Computed values

Compound	Symmetry	Case	measured	Functional	Result
KZnAs	P-6m2	element: K	-	r2SCAN, harmonic, at constant volume	harmonic heat capacity at 298 K by r2SCAN 71.7 J/(mol K)
lanthanum cobalt nickel boride (LaCo6Ni6B6)	R-3m	-	-	PBEsol, quasi-harmonic to first order, at constant pressure, with the electrons' part, if any	heat capacity at constant pressure at 300 K by PBEsol 399 J/(mol K)
Ba-In compound BaIn4	I4/mmm	element: Ba	-	PBEsol, harmonic	ratio of the lowest phonon gap's upper edge to its lower (1 if there is no gap) by PBEsol 1.2; zero-point energy by PBEsol 16.4 meV per atom; vibrational entropy at 298 K by PBEsol 248.5 J/(mol K); mean frequency of Ba's vibrations by PBEsol 64 cm⁻¹; mean force constant of Ba by PBEsol 36 N/m; root-mean-square displacement of Ba along one axis at 0 K by PBEsol 0.0461 Å
Th-Zn compound ThZn4	I4/mmm	-	-	PBEsol, harmonic	vibrational entropy at 298 K by PBEsol 195.5 J/(mol K); lowest phonon among the waves that double the cell (negative if imaginary) by PBEsol 13 cm⁻¹; highest phonon at Γ without the LO shift by PBEsol 234 cm⁻¹; mean phonon frequency by PBEsol 135 cm⁻¹; zero-point energy by PBEsol 25.0 meV per atom; ratio of the lowest phonon gap's upper edge to its lower (1 if there is no gap) by PBEsol 1.1
Hf-Zr-Ir-Al compound Hf3Zr3IrAl2	P-62m	-	-	r2SCAN, quasi-harmonic to first order, at constant pressure, with the electrons' part, if any	heat capacity at constant pressure at 300 K by r2SCAN 221.4 J/(mol K)
wurtzite AlN	P6_3mc	-	linear thermal expansion coefficient 4.4 10⁻⁶/K (wurtzite, ceramic, 298 to 673 K), heat capacity 30 J/(mol K) (298 K), standard entropy 20.17 J/(mol K) (298.15 K)	GGA-PBEsol	mean linear thermal expansion coefficient at 300 K 2.983 10⁻⁶/K; mean Grüneisen parameter at 300 K 0.746; heat capacity at constant pressure at 300 K 30.56 J/(mol K); entropy at 298.15 K 20.84 J/(mol K)
cesium rubidium silver antimonide (Cs2Rb3AgSb2)	R-3m	element: Rb	-	PBEsol, harmonic, at constant volume	harmonic heat capacity at 298 K by PBEsol 197.6 J/(mol K)
Ti3RhH4	P4/mmm	-	-	a learned potential, harmonic, at constant volume, on a structure that the potential relaxed and DFT didn't	harmonic heat capacity at 298 K by a learned potential 99.2 J/(mol K)
SrP	P-62m	-	-	PET-OMAD-S (machine-learned potential)	lowest optical phonon at the zone centre (negative if imaginary) 97.79 cm⁻¹; mean linear thermal expansion coefficient at 300 K 13.38 10⁻⁶/K; mean Grüneisen parameter at 300 K 1.330; heat capacity at constant pressure at 300 K 47.52 J/(mol K); entropy at 298.15 K 67.50 J/(mol K)
calcium scandium niobium oxide (Ca2ScNbO6)	R3	-	-	r2SCAN, harmonic	ratio of the lowest phonon gap's upper edge to its lower (1 if there is no gap) by r2SCAN 1.04; zero-point energy by r2SCAN 63.5 meV per atom; vibrational entropy at 298 K by r2SCAN 191 J/(mol K)
Ca4Rh6TlP6	Im-3m	-	-	PBEsol, harmonic, at constant volume	harmonic heat capacity at 298 K by PBEsol 386 J/(mol K)
As2BeSi2	I4_1/amd	-	-	PBEsol, quasi-harmonic to first order, at constant pressure	heat capacity at constant pressure at 300 K by PBEsol 102.0 J/(mol K)
rock-salt CaTe	Fm-3m	-	standard entropy 80.8 J/(mol K) (298 K)	GGA-PBEsol	mean linear thermal expansion coefficient at 300 K 15.52 10⁻⁶/K; mean Grüneisen parameter at 300 K 1.475; heat capacity at constant pressure at 300 K 49.22 J/(mol K); entropy at 298.15 K 80.98 J/(mol K)
BiBrLi2Se2	R3m	-	-	PBEsol, quasi-harmonic to first order, at constant pressure, with the electrons' part, if any	heat capacity at constant pressure at 300 K by PBEsol 143.4 J/(mol K)
AgGaTe2	I-42d	element: Ag	standard entropy 186.8 J/(mol K) (298 K, EMF)	a learned potential, harmonic, on a structure that the potential relaxed and DFT didn't	ratio of the lowest phonon gap's upper edge to its lower (1 if there is no gap) by a learned potential 1.31; zero-point energy by a learned potential 22.3 meV per atom; vibrational entropy at 298 K by a learned potential 175.6 J/(mol K); mean frequency of Ag's vibrations by a learned potential 84 cm⁻¹; root-mean-square displacement of Ag along one axis at 298 K by a learned potential 0.167 Å
L12 Al3Mg	-	-	-	PET-OMAD, quasi-harmonic to first order, at constant pressure (on a structure that the potential relaxed and DFT didn't)	heat capacity at constant pressure at 300 K by a learned potential 99.2 J/(mol K)